Simulation summary

1. inverse trirutile Cr$_{2}$WO$_{6}$ (space group P4$_{2}$/mnm, no. 136): HSE calculated E$_{g}$^dir 3.08 eV
2. K2NaSbSe4 (space group I-42m): HSE calculated E$_{g}$^dir 2.28 eV, calculated band gap with SOC 2.22 eV, calculated smallest same-k valence-to-conduction gap with SOC 2.22 eV
3. Cd2Ge2AsP3 (space group C2): HSE calculated E$_{g}$^dir 1.42 eV
4. triclinic BaFe(CO$_{3}$)$_{2}$ (space group P$\bar{1}$, no. 2): HSE calculated E$_{g}$^dir 3.98 eV
5. Ag2TeSeS2 (space group Cc): r2SCAN+rVV10 calculated E$_{g}$^dir 1.25 eV
6. monoclinic Cu$_{2}$MoO$_{5}$ (space group C2/m, no. 12): r2SCANh calculated E$_{g}$^dir 2.47 eV, calculated band gap with SOC 2.38 eV, ρ$_{calc}$ 4.73 g/cc, ΔE vs. competing phases 25 meV/atom
7. orthorhombic TlAgSc$_{2}$Te$_{4}$ (space group Cmcm, no. 63): HSE calculated E$_{g}$^dir 0.99 eV, calculated band gap with SOC 0.76 eV, ρ$_{calc}$ 6.43 g/cc, ΔE vs. competing phases 78 meV/atom
8. tetragonal ZnGaAlTe$_{4}$ (space group I$\bar{4}$, no. 82): r2SCAN+rVV10 calculated E$_{g}$^dir 1.61 eV, calculated band gap with SOC 1.09 eV